First-principles data

| formula | space group | case | functional | remark | result |
|---|---|---|---|---|---|
| KTP-type KSnO5P | - | point defect Sn_i, in the growth that favours it most | r2SCAN with HSE06 band edges | further charges may be stable | E_form at the VBM (q = +4) -4.97 eV; E_form at the VBM (q = +3) -5.04 eV; E_form at the VBM (q = +2) -4.70 eV |
| BaGeSi3O9 | P-6c2 | point defect V_Ba, in the growth that favours it most | r2SCAN with HSE06 band edges | further charges may be stable | E_form at the VBM (q = -1) 5.79 eV; E_form at the VBM (q = -2) 7.69 eV |
| HgZnS2 | P-4m2 | N on S's site, in the growth that favours it most | r2SCAN with HSE06 band edges | - | E_form at the VBM (q = -1) 4.45 eV |
| Mg3N2 | Ia-3 | Li on Mg's site, in the growth that favours it most | r2SCAN with HSE06 band edges | further charges may be stable | E_form at the VBM (q = 0) 1.93 eV; E_form at the VBM (q = -1) 2.80 eV |